Simulation summary

When GaAu3Ca2 (Pmm2, #25) is calculated with r2SCAN meta-GGA, the unit cell volume is 132.9 Å³ and the number of formula units Z is 1.
When Rb2LiTeF (P4/mmm, #123) is calculated with DFT (PBEsol), the unit cell volume (5 atoms) is 140.2 Å³.
When NbZr2Sb (Ama2, #40) is calculated with PET-OMAD-S (machine-learned potential), the unit cell volume (Z = 4) is 321.1 Å³.
When Tl2SBr6 (Fm-3m, #225) is calculated with r²SCAN+rVV10, the unit cell volume is 1046 Å³ and the number of atoms in the cell is 36.
When Pt2Mo (Immm, #71) is calculated with r2SCAN meta-GGA, the unit cell volume (Z = 2) is 90.66 Å³ and the volume per atom is 15.11 Å³.
When ZnRb2Po2 (Ibam, #72) is calculated with PET-MAD-S 1.6 (machine-learned potential), the unit cell volume (Z = 4) is 820.5 Å³.
When ScAsS4 (I-4, #82) is calculated with HISS+SOC, the unit cell volume (Z = 2) is 317.6 Å³.
We ran HSE06 hybrid DFT on tetragonal Na3SbS4 (P-42_1c, #114) and found that its unit cell volume (Z = 2) is 378.6 Å³ and its volume per atom is 23.66 Å³.
When orthorhombic CoP is calculated with r²SCAN+rVV10, the unit cell volume (8 atoms) is 89.27 Å³ and the volume per atom is 11.16 Å³.
When inverse Heusler AlMnTi2 is calculated with DFT (PBEsol), the unit cell volume (Z = 4) is 231.5 Å³.
We ran DFT (PBE) on bcc Mg and found that its unit cell volume (2 atoms) is 45.50 Å³.
We ran revTPSS on RuB (Immm, #71) and found that its unit cell volume (Z = 4) is 81.14 Å³ and its volume per atom is 10.14 Å³.
We ran PET-OMat-S (machine-learned potential) on CoGe (Pnma, #62) and found that its unit cell volume is 106.5 Å³ and its number of formula units Z is 4.
When SnHfBaTe5 (P-1, #2) is calculated with r2SCAN meta-GGA, the unit cell volume (32 atoms) is 1177 Å³.
When Sn4Fe3V3 (P3m1, #156) is calculated with r2SCAN meta-GGA, the unit cell volume is 1422 Å³, the number of atoms in the cell is 80 and the volume per atom is 17.78 Å³.
We ran revTPSS on wurtzite CdS (P6_3mc, #186) and found that its unit cell volume (4 atoms) is 103.2 Å³.
When Bi2Ba4S (I4/mmm, #139) is calculated with HSE06 hybrid DFT, the unit cell volume is 625.6 Å³ and the number of atoms in the cell is 14.
We ran r²SCAN+rVV10 on BaAgCu2Cl6 (P-1) and found that its unit cell volume (20 atoms) is 484.2 Å³.
We ran BEEF-vdW on TiZrHfTeO5 (P1, #1) and found that its unit cell volume is 168.0 Å³ and its number of atoms in the cell is 9.
We ran CHGNet 0.3.0 (machine-learned potential) on niccolite (NiAs) and found that its unit cell volume is 57.48 Å³, its number of atoms in the cell is 4 and its volume per atom is 14.37 Å³.
When CuH2P2O7 (C2/c, #15) is calculated with r²SCAN+rVV10, the unit cell volume (Z = 4) is 498.2 Å³.
When TaSrF7 (P2_1/m, #11) is calculated with r2SCAN meta-GGA, the unit cell volume (Z = 2) is 235.7 Å³ and the volume per atom is 13.09 Å³.
We ran r²SCAN+rVV10+SOC on Pb7C3 (Imm2) and found that its unit cell volume is 512.0 Å³ and its number of formula units Z is 2.
We ran r2SCAN meta-GGA on Nb3As2Se5 (Pm-3m, #221) and found that its unit cell volume (Z = 4) is 769.2 Å³.
When SnGaY (P-62m, #189) is calculated with PET-OMAD-S (machine-learned potential), the unit cell volume (9 atoms) is 204.3 Å³ and the volume per atom is 22.70 Å³.
We ran HSE06 hybrid DFT on CdZnSeS (R3m) and found that its unit cell volume (hexagonal axes, 12 atoms) is 291.1 Å³ and its volume per atom is 24.26 Å³.
We ran r²SCAN+rVV10 on C14H18Cl2CrN2 (P-1) and found that its unit cell volume is 360.4 Å³, its number of atoms in the cell is 37 and its volume per atom is 9.740 Å³.
We ran DFT-LDA on In2BrI (Amm2) and found that its unit cell volume (8 atoms) is 251.8 Å³.
When Mn3Se4 (Fd-3m) is calculated with r²SCAN+rVV10, the unit cell volume is 1224 Å³, the number of formula units Z is 8 and the volume per atom is 21.86 Å³.
We ran r2SCAN meta-GGA on Zn6Pd5Ca3 (Pmmn, #59) and found that its unit cell volume (Z = 2) is 504.3 Å³ and its volume per atom is 18.01 Å³.
We ran DFT (PBE) on Ir2TaZr (P4/mmm, #123) and found that its unit cell volume is 68.12 Å³, its number of formula units Z is 1 and its volume per atom is 17.03 Å³.
We ran r2SCAN meta-GGA on PbZnF6 (R-3, #148) and found that its unit cell volume (hexagonal axes, 24 atoms) is 331.7 Å³ and its volume per atom is 13.82 Å³.